Task: estimate the GGA-PBEsol result for MgAg2SiS4 in Fmm2.
Answer: unit cell volume 674.9 Å³ and number of atoms in the cell 32